Calculated properties

crystal & symmetry & theory & remark & bulk over shear modulus & longitudinal sound speed [km/s] & transverse sound speed [km/s] & mean sound speed [km/s] & Debye temperature [K] & minimum lattice thermal conductivity [W/(m K)] \\
\hline
orthorhombic calcium ruthenium boride (Ca₂Ru₅B₄) & Fmmm, #69 & r2SCAN & metallic, and in good metals electrons carry most of the heat & 2.73 & 6.04 & 3.00 & 3.37 & 418 & 1.2 \\